DFT-r2SCAN run on CaAu6Sb2 [#12] finished: reflectivity at 450 nm = 54 %, reflectivity at 550 nm = 58 %, reflectivity at 633 nm = 59 %, reflectivity at 650 nm = 59 %
DFT-r2SCAN run on LaNiPdSi2 [I-4m2] finished: reflectivity at 450 nm = 43 %, reflectivity at 550 nm = 40 %, reflectivity at 633 nm = 42 %, reflectivity at 650 nm = 44 %
DFT-r2SCAN run on GaZr4N2S [#187] finished: reflectivity at 450 nm = 53 %, reflectivity at 550 nm = 54 %, reflectivity at 633 nm = 54 %, reflectivity at 650 nm = 54 %
DFT-r2SCAN run on Sc3Hf4 [#176] finished: reflectivity at 450 nm = 55 %, reflectivity at 550 nm = 55 %, reflectivity at 633 nm = 51 %, reflectivity at 650 nm = 51 %
DFT-r2SCAN run on Y4Ni3Al [#25] finished: reflectivity at 450 nm = 54 %, reflectivity at 550 nm = 56 %, reflectivity at 633 nm = 59 %, reflectivity at 650 nm = 60 %
DFT-r2SCAN run on LaSc2Cu [#123] finished: reflectivity at 450 nm = 61 %, reflectivity at 550 nm = 65 %, reflectivity at 633 nm = 64 %, reflectivity at 650 nm = 64 %
DFT-r2SCAN run on Ni3CuBe2 [#123] finished: reflectivity at 450 nm = 57 %, reflectivity at 550 nm = 63 %, reflectivity at 633 nm = 65 %, reflectivity at 650 nm = 65 %
DFT-r2SCAN run on CaAg2P2 [#139] finished: reflectivity at 450 nm = 43 %, reflectivity at 550 nm = 43 %, reflectivity at 633 nm = 39 %, reflectivity at 650 nm = 39 %
DFT-r2SCAN run on Y3In [Pm-3m] finished: reflectivity at 450 nm = 41 %, reflectivity at 550 nm = 52 %, reflectivity at 633 nm = 63 %, reflectivity at 650 nm = 64 %
r²SCAN+rVV10 run on Y2Sb2O [#12] finished: reflectivity at 450 nm = 38 %, reflectivity at 550 nm = 37 %, reflectivity at 633 nm = 35 %, reflectivity at 650 nm = 36 %
DFT-r2SCAN run on Sr2Al3Sn [#166] finished: reflectivity at 450 nm = 55 %, reflectivity at 550 nm = 59 %, reflectivity at 633 nm = 64 %, reflectivity at 650 nm = 65 %
DFT-r2SCAN run on Mg2PdSn2 [#12] finished: reflectivity at 450 nm = 57 %, reflectivity at 550 nm = 56 %, reflectivity at 633 nm = 57 %, reflectivity at 650 nm = 57 %